HfTi₃C₃Si in No. 160, [0001] axis strained by +1%, remaining dimensions unchanged
functional: PBEsol+DMFT
Sommerfeld coefficient γ: 6.456 mJ/(mol K²)

RuWO₅ in No. 51, (110) surface plane, film 4.0 angstroms in thickness
functional: PBEsol+DMFT
Sommerfeld coefficient γ: 5.649 mJ/(mol K²)